First-principles data

Pd4ZrV2Ge2Si2 in Immm
functional: PET-OMat-S (machine-learned potential)
cell volume (22 atoms): 342.7 Å³

1T-NbTe2 in P-3m1
functional: PBEsol+D3(BJ)-ATM
conventional cell volume (3 atoms): 71.37 Å³

WLaCaNaO6 in P21
functional: DFT-r2SCAN
cell volume V: 269.0 Å³
number of formula units Z: 2

Ce6Si4S17 in P-1
functional: DFT-PBE
cell volume: 1296 Å³
number of formula units Z: 2

ZnTa2Br5Cl in Cm
functional: rev-vdW-DF2
cell volume: 426.5 Å³
number of atoms in the cell: 18
volume per atom: 23.69 Å³

BiHf2As in R-3m
functional: r2SCAN+rVV10
unit cell volume (hexagonal axes, 12 atoms): 269.6 Å³
volume per atom: 22.47 Å³

Sr2GeO4 in Fddd
functional: DFT-r2SCAN
cell volume V (56 atoms): 897.8 Å³
volume per atom: 16.03 Å³

(NH4)2TiF5 in Pnma
functional: r2SCAN+U+rVV10
unit cell volume (Z = 4): 524.8 Å³